DFT results

[PBEsol+DMFT] hexagonal BiNiPd (space group #189): linear specific heat coefficient γ = 4.086 mJ/(mol K²)